At the EAM (force field) level, orthorhombic Ta2WMo2 in Fmmm, no. 69 shows a unit cell volume of 331.1 Å³ and a number of atoms in the cell of 20.